First-principles data

| Compound | Space group | Method | Result | measured |
|---|---|---|---|---|
| CoPO₄ | P2₁ | r²SCAN+U | energy above hull 76 meV/atom; density 2.78 g/cm³ | - |
| CuNiAlF₆ | P3̄1c | r²SCAN+U | energy above hull 138 meV/atom; density 4.26 g/cm³ | - |
| K₂U₂O₇ | Imma | r2SCAN | energy above hull 0.0 meV/atom; cohesive energy 6.03 eV/atom; density 5.93 g/cm³; formation energy with spin-orbit coupling -3.117 eV/atom | K2U2O7 (R-3m): formation enthalpy -3250.5 kJ/mol (298.15 K, solution calorimetry) |
| Ca₂PaP₃ | C2/m | r2SCAN | energy above hull 0.0 meV/atom; cohesive energy 4.93 eV/atom; density 4.62 g/cm³; formation energy with spin-orbit coupling -1.495 eV/atom | - |
| Tl₃ZnCl₅ | I4/mcm | r²SCAN+rVV10 | energy above hull 0.0 meV/atom; cohesive energy 3.02 eV/atom; density 5.81 g/cm³; formation energy with spin-orbit coupling -1.256 eV/atom | - |
| cubic LaAlO₃ | - | r2SCAN | energy above hull 0.0 meV/atom; cohesive energy 6.82 eV/atom; density 6.54 g/cm³ | LaAlO3 (perovskite, R-3c): density 6.532 g/cm³ (from unit-cell volume) |
| NaSrBiSe3 | P21/m | r²SCAN+rVV10 | energy above hull 27 meV/atom; cohesive energy 3.63 eV/atom; density 5.51 g/cm³; formation energy with spin-orbit coupling -1.292 eV/atom | - |
| LaNiIO₆ | P312 | r2SCAN | energy above hull 0.0 meV/atom; cohesive energy 4.59 eV/atom; density 5.77 g/cm³; formation energy with spin-orbit coupling -1.593 eV/atom | - |
| SrB₂S₃O₁₃ | Pnma | r2SCAN | energy above hull 0.0 meV/atom; cohesive energy 5.14 eV/atom; density 3.08 g/cm³ | - |
| Cs₂AgCmI₆ | Fm3̄m | r²SCAN+rVV10 | energy above hull 19 meV/atom; cohesive energy 3.15 eV/atom; density 5.24 g/cm³; net moment 0.00 μB per formula unit; formation energy with spin-orbit coupling -1.375 eV/atom | - |
| InGa₃O₆ | P1̄ | r2SCAN | energy above hull 12 meV/atom; cohesive energy 4.81 eV/atom; density 6.13 g/cm³ | - |
| Ba₂InBiO | P2₁/m | r²SCAN+rVV10 | energy above hull 51 meV/atom; cohesive energy 4.08 eV/atom; density 6.22 g/cm³; formation energy with spin-orbit coupling -1.571 eV/atom | - |